trigonal Ga2AlB3 (gallium aluminum boride) (space group P-3) by DFT (r2SCAN) => cell volume (72 atoms) 877.7 Å³
orthorhombic InTaO4 (indium tantalum oxide) (space group Cmcm) by DFT (r2SCAN) => volume of the unit cell 355.0 Å³, number of atoms in the cell 24, volume per atom 14.79 Å³
monoclinic Bi2CoFeO6 (bismuth cobalt iron oxide) (space group Cm) by hybrid DFT (HSE06) => volume of the unit cell (Z = 2) 268.8 Å³, volume per atom 13.44 Å³
WH (space group P63/mmc) by hybrid DFT (HSE06) => volume of the conventional unit cell 34.83 Å³, number of formula units Z 2
cubic Mg-Sc-Cu-Zn compound MgScCuZn (space group F-43m) by HISS => volume of the conventional unit cell 273.6 Å³, number of atoms in the cell 16
hexagonal Sc-Mn-Ni compound Sc2MnNi3 (space group P63/mmc) by DFT (r2SCAN) => unit cell volume 170.4 Å³, number of formula units Z 2
PbMnSi2O6 (space group C2/c) by r2SCAN+U => unit cell volume (40 atoms) 494.8 Å³
monoclinic SrTl2P2 (strontium thallium phosphide) (space group C2/m) by PET-OMAD-S (machine-learned potential) => conventional cell volume (10 atoms) 271.7 Å³
hexagonal Y3Ga5Si (yttrium gallium silicide) (space group P-62m) by DFT (r2SCAN) => cell volume 183.6 Å³, number of formula units Z 1, volume per atom 20.40 Å³
trigonal Se (space group P3121) by r2SCAN+D3(BJ)-ATM (remark: doubtful: it relaxed to a cell whose proportions differ from the given one's by over 8%) => unit cell volume 82.35 Å³, number of atoms in the cell 3, volume per atom 27.45 Å³
tetragonal Zr-Ni-Pt-Ga compound Zr8NiPtGa2 (space group P422) by hybrid DFT (HSE06) => unit cell volume (12 atoms) 238.2 Å³
trigonal Sc-Ag-Ga compound Sc2AgGa3 (space group P3m1) by HISS => conventional cell volume 110.2 Å³, number of formula units Z 1
ZrV3CN3 (space group Amm2) by DFT (PBEsol) => unit cell volume 151.7 Å³, number of atoms in the cell 16, volume per atom 9.481 Å³
cubic U-Mo compound UMo7 (space group Im-3m) by DFT (PBE) => conventional cell volume (Z = 2) 264.6 Å³, volume per atom 16.54 Å³
cubic CsPo (space group F-43m) by PET-MAD-S 1.6 (machine-learned potential) => cell volume (Z = 4) 788.0 Å³, volume per atom 98.50 Å³
orthorhombic Hg3Cd3Se2Te4 (space group C222) by DFT (r2SCAN) => cell volume 797.4 Å³, number of atoms in the cell 24
monoclinic In2CuSi2N5 (space group C2) by DFT (r2SCAN) => unit cell volume (Z = 4) 508.8 Å³
NaMgF3 (space group Im-3) by DFT (r2SCAN) => unit cell volume (Z = 8) 452.8 Å³
hexagonal HfInB (hafnium indium boride) (space group P-6m2) by r2SCAN+rVV10 => volume of the unit cell (6 atoms) 98.34 Å³, volume per atom 16.39 Å³
rhombohedral Ca3SrN2F2 (space group R-3m) by hybrid DFT (HSE06) => volume of the unit cell (hexagonal axes, 48 atoms) 790.4 Å³
rhombohedral Zr-V-Co compound Zr2VCo3 (space group R-3m) by optB88-vdW => volume of the unit cell (hexagonal axes) 255.8 Å³, number of atoms in the cell 18, volume per atom 14.21 Å³
cubic MgVO3 (magnesium vanadium oxide) (space group Pm-3m) by DFT (PBEsol) => conventional cell volume (5 atoms) 51.21 Å³, volume per atom 10.24 Å³
triclinic BiI2Br (space group P1) by PET-OMAD-S+D3(BJ) (machine-learned potential) => cell volume 287.7 Å³, number of formula units Z 2, volume per atom 35.96 Å³
tetragonal Sc-Ir-In compound Sc4IrIn3 (space group P4/mmm) by r2SCAN+rVV10 => unit cell volume 165.4 Å³, number of formula units Z 1